AMSET without the carriers' screening of phonons (r2SCAN's bands fitted to HSE06's, with spin-orbit coupling) run on melilite-type Ba2ZnGe2O7 finished: polar optical phonon (POP) fraction of intrinsic electron scattering at 900 K = 99 %, AMSET n-type PF_best/PF_worst at 900 K and the optimal doping for the best axis = 1.2, AMSET-calculated best-axis power factor (PF) at 900 K, maximized over electron concentration = 2.1 μW/(cm K²), AMSET n-type conductivity at 900 K for n = 10¹⁹ cm⁻³ = 10 S/cm, AMSET-calculated mobility at 900 K for an electron concentration of 10¹⁹ cm⁻³ = 6 cm²/(V s)